- Tl₃CdPu₂S₆ (C2/m, No. 12): r2SCAN+rVV10 magnetic moment per formula unit 0.00 μB
- Na₅WSbSe₂S₆ (I-4, No. 82): DFT (r2SCAN) magnetic moment 0.00 μB/formula unit
- La₁₆CuIr₇O₄₈ (P-1, No. 2): DFT (r2SCAN) (remark: the magnetic order is undecided) total spin moment 0.00 μB per formula unit
- MgZnO₂ (I4₁/amd, No. 141): DFT (PBE) net moment per formula unit 0.00 μB
- Cr₃RhN (Pm-3m, No. 221): DFT-LDA magnetic moment 0.00 μB/formula unit
- U₃Ni₃Bi₄ (I-43d, No. 220): DFT (r2SCAN) net magnetic moment per formula unit 0.00 μB
- tetrapalladium sulfide (P-42₁c, No. 114): OFR2 magnetic moment 0.00 μB/formula unit
- Ti₄GeN₃ (P6₃/mmc, No. 194): DFT (r2SCAN) magnetic moment per formula unit 0.00 μB
- VFeIrGe (F-43m, No. 216): DFT (PBE) (remark: not the ground state) total spin moment 1.91 μB per formula unit
- NiCo4 (I4/m): DFT (PBEsol) total spin moment 7.10 μB per formula unit
- SrLaN₃ (C2/m, No. 12): DFT (r2SCAN) net magnetic moment 0.37 μB/formula unit
- Ag3AuTe2 (I4132): r2SCAN+rVV10 net moment 0.00 μB/formula unit
- Sc₂RhPtGe₂ (Pnma, No. 62): DFT (r2SCAN) magnetic moment 0.00 μB per formula unit
- RbScPuBr6 (P-31c): r2SCAN+rVV10 net magnetic moment per formula unit 6.00 μB
- Gd₂Zn(SO₄)₂(TeO₃)₂ (P-1, No. 2): DFT (r2SCAN) net magnetic moment 14.00 μB/formula unit
- Mn5Ga6 (Immm): LDA+SOC (remark: another spin order may be lower) total spin moment 12.21 μB per formula unit
- SrFeOS (Pmmm, No. 47): DFT (PBE) (remark: another spin order may be lower) total magnetic moment per formula unit 3.19 μB
- BeGaAsTe (Pmn2₁, No. 31): r2SCAN+rVV10 magnetic moment 0.00 μB per formula unit
- Mn₂NSe (I-42d, No. 122): DFT (r2SCAN) magnetic moment 0.00 μB/formula unit
- KPt₇CuHgSi₈ (P1, No. 1): DFT (r2SCAN) magnetic moment 0.00 μB per formula unit
- PdCo₂PtIn₂ (P3m1, No. 156): HLE17 (remark: doubtful: the cells may differ in a second way, such as a distortion that only some of them made, so their differences needn't come from the stated change; another spin order may be lower) magnetic moment per formula unit 3.51 μB
- PuAl2 (P6/mmm): rev-vdW-DF2 (remark: not the ground state) total magnetic moment 5.06 μB/formula unit
- CsI2Cl (P63/mmc): HSE06+D3 magnetic moment 0.00 μB/formula unit
- Sc2N (P63mc): DFT (r2SCAN) net magnetic moment 0.00 μB/formula unit
- Nd2O3 (P-3m1): DFT (r2SCAN) (remark: 4f moments left out) total spin moment per formula unit 0.00 μB
- MoTlOCl₄ (C2, No. 5): DFT (r2SCAN) (remark: another spin order may be lower) magnetic moment per formula unit 1.00 μB
- Zn₂Mn₃O₈ (C2/m, No. 12): r2SCAN+U net magnetic moment 9.00 μB/formula unit
- CeRh₃B₂ (P6/mmm, No. 191): DFT (r2SCAN) net magnetic moment per formula unit 0.93 μB
- CsB₂F₇ (Fdd2, No. 43): DFT (PBE) magnetic moment 0.00 μB per formula unit
- Li₃LaGa₂ (C2/m, No. 12): r2SCAN+rVV10 net magnetic moment 0.00 μB/formula unit
- NaEuCr₂O₈ (I-4m2, No. 119): DFT (r2SCAN) net moment per formula unit 0.00 μB
- CoBi2O6 (P-31m): hybrid DFT (HSE06) (remark: other calculations of this phase find no net moment) net magnetic moment 3.00 μB per formula unit